According to r²SCAN+rVV10 with HSE06 band edges, Pm-3m Ni3Ge(100) on Pm-3m LaAlO3(100) (remark: this method failed a lab check: a barrier's change between two metals on one substrate) has an n-type Schottky barrier of 1.57 eV and a p-type Schottky barrier of 3.30 eV.
According to r²SCAN with HSE06 band edges, a Na/AlGaN2(10-10) stack (remark: this method failed its lab check) has an n-type Schottky barrier of 1.63 eV and a p-type Schottky barrier of 2.55 eV.
At the r²SCAN+rVV10 with HSE06 band edges level, Zr2InN(0001) (P63/mmc) deposited on SiO2(101) (I-42d) (remark: this method failed a lab check: a barrier's change between two metals on one substrate) shows an n-type Schottky barrier of 2.71 eV and a p-type Schottky barrier of 5.12 eV.
According to r²SCAN+rVV10 with HSE06 band edges, a K(110) coating on Sn-terminated CaSnO3(010) has an n-type Schottky barrier of 0.37 eV.
According to r²SCAN+rVV10 with HSE06 band edges, YB6(111) (Pm-3m) deposited on BaTe(100) (Fm-3m) (remark: this method failed a lab check: a barrier's change between two metals on one substrate) has an n-type Schottky barrier of 0.720 eV and a p-type Schottky barrier of 1.32 eV.
At the r²SCAN+rVV10 with HSE06 band edges level, Ta2Se/1L MoS2 (remark: this method failed a lab check: a barrier's change between two contacts, against spectra) shows an n-type Schottky barrier of 0.167 eV and a p-type Schottky barrier of 1.911 eV.
At the r²SCAN with hybrid band edges level, a film of amorphous Sr0.9Y0.1O1.05 on 4H-SiC (remark: a learned potential made the glass; this method failed a lab check: barrier for electrons) shows a conduction-band offset ΔEc (insulator minus the semiconductor) of -0.924 eV.
According to r²SCAN+rVV10 with HSE06 band edges, P4/mmm FePd(001) on P63mc ZnO(11-20) (remark: this method failed a lab check: a barrier's change between two metals on one substrate) has an n-type Schottky barrier of 0.04 eV and a p-type Schottky barrier of 2.48 eV.
At the r²SCAN+rVV10 with HSE06 band edges level, ZrN(100) (Fm-3m) deposited on RbHoS2(10-11) (R-3m) (remark: this method failed a lab check: a barrier's change between two metals on one substrate; 4f levels left out) shows an n-type Schottky barrier of 0.13 eV and a p-type Schottky barrier of 3.02 eV.
According to r²SCAN+rVV10 with HSE06 band edges, F-43m NiMnSb(111) on P-3m1 BaMg2P2(0001) (remark: this method failed a lab check: a barrier's change between two metals on one substrate) has an n-type Schottky barrier of 0.58 eV and a p-type Schottky barrier of 1.18 eV.
According to r²SCAN+rVV10 with HSE06 band edges, Ag(100) (Fm-3m) deposited on InPS4(100) (I-4) (remark: this method failed a lab check: a barrier's change between two metals on one substrate) has an n-type Schottky barrier of 1.73 eV and a p-type Schottky barrier of 1.74 eV.
At the r²SCAN with HSE06 band edges level, GdSi on Si(001), with segregated Te (remark: this method failed its lab check; 4f levels left out) shows an n-type Schottky barrier of 0.36 eV and a p-type Schottky barrier of 0.76 eV.
According to r²SCAN+rVV10 with HSE06 band edges, Cu(110) (Fm-3m) deposited on Te(10-10) (P3121) (remark: this method failed a lab check: a barrier's change between two metals on one substrate) has an n-type Schottky barrier of 0.08 eV and a p-type Schottky barrier of 0.34 eV.
At the r²SCAN+rVV10 with HSE06 band edges level, Fm-3m Co2FeAl(111) on C2/c Y2SiO5(10-1) (remark: this method failed a lab check: a barrier's change between two metals on one substrate) shows an n-type Schottky barrier of 2.03 eV and a p-type Schottky barrier of 4.53 eV.
According to r²SCAN with HSE06 band edges, a NiZn/InAs(100) stack (remark: this method failed its lab check) has an n-type Schottky barrier of -0.38 eV and a p-type Schottky barrier of 0.63 eV.
At the r²SCAN with hybrid band edges level, amorphous Y0.6Al0.4O1.5 on 4H-SiC (remark: a learned potential made the glass; this method failed a lab check: barrier for electrons) shows a conduction-band offset ΔEc (insulator minus the semiconductor) of 0.759 eV.
At the r²SCAN+rVV10 with HSE06 band edges level, Pm-3m VIr3(110) on Cc Cu2GeS3(010) (remark: this method failed a lab check: a barrier's change between two metals on one substrate) shows an n-type Schottky barrier of 0.49 eV and a p-type Schottky barrier of 0.74 eV.
According to r²SCAN+rVV10 with HSE06 band edges, Fm-3m Ag(110) on F-43m BAs(110) (remark: this method failed a lab check: a barrier's change between two metals on one substrate) has an n-type Schottky barrier of 1.35 eV and a p-type Schottky barrier of 0.405 eV.
According to r²SCAN+rVV10 with HSE06 band edges, V(110) on ZrO2(001) (tetragonal zirconia structure) has an n-type Schottky barrier of 1.02 eV.
At the r²SCAN with HSE06 band edges level, WIr3 on BP(001) (remark: this method failed its lab check) shows an n-type Schottky barrier of 1.18 eV and a p-type Schottky barrier of 0.77 eV.
According to r²SCAN+rVV10 with HSE06 band edges, Fm-3m Rh(111) on R-3c Al2O3(0001) (remark: this method failed a lab check: a barrier's change between two metals on one substrate) has an n-type Schottky barrier of 4.39 eV and a p-type Schottky barrier of 3.81 eV.
According to r²SCAN+rVV10 with HSE06 band edges, MgCu2(110) (Fd-3m) deposited on BaSnO3(110) (Pm-3m) (remark: this method failed a lab check: a barrier's change between two metals on one substrate) has an n-type Schottky barrier of -0.395 eV and a p-type Schottky barrier of 2.98 eV.
At the r²SCAN with HSE06 band edges level, a GdB6/GaN(10-10) stack (remark: this method failed its lab check; 4f levels left out) shows an n-type Schottky barrier of 0.71 eV and a p-type Schottky barrier of 2.44 eV.
According to r²SCAN with HSE06 band edges, an IrTe2/GaN(0001) stack (remark: this method failed its lab check) has an n-type Schottky barrier of 0.90 eV and a p-type Schottky barrier of 2.25 eV.